r2SCAN+D3(BJ)-ATM predicts that KNaC2 (Pnma) has a unit cell volume of 300.0 Å³, a number of formula units Z of 4 and a volume per atom of 18.75 Å³. r2SCAN-L predicts that CdMg4S2Se3 (R3m) has a unit cell volume (hexagonal axes, 30 atoms) of 751.9 Å³. GGA-PBEsol predicts that Mn7As2P2 (Amm2) has a unit cell volume of 269.6 Å³, a number of atoms in the cell of 22 and a volume per atom of 12.26 Å³. N12 gives Hf5Si2N3 (R-3m) a unit cell volume (hexagonal axes, 30 atoms) of 407.9 Å³ and a volume per atom of 13.60 Å³. r²SCAN gives LaZn2Sb (P4/mmm) a unit cell volume (Z = 1) of 95.67 Å³. HSE06+D3 predicts that Au2AlGaS4 (I222) has a unit cell volume (16 atoms) of 352.5 Å³. GGA-PBEsol predicts that Au3Bi2 (P-3m1) has a unit cell volume (5 atoms) of 122.5 Å³. r2SCAN+rVV10 gives RuVO5 (P2/c) a unit cell volume of 286.7 Å³ and a number of atoms in the cell of 28. r²SCAN gives Cu2ZnSiSe2S2 (C2) a unit cell volume (Z = 2) of 310.4 Å³ and a volume per atom of 19.40 Å³. PET-OMAD-S (machine-learned potential) gives Pt5Sn (Cmmm) a unit cell volume of 188.3 Å³, a number of formula units Z of 2 and a volume per atom of 15.69 Å³. r2SCAN+rVV10 gives La6NiRu2Cl3 (C2/m) a unit cell volume of 652.1 Å³ and a number of formula units Z of 2. r2SCAN+rVV10 gives Mo3Rh4Co (Cmm2) a unit cell volume of 222.4 Å³ and a number of formula units Z of 2.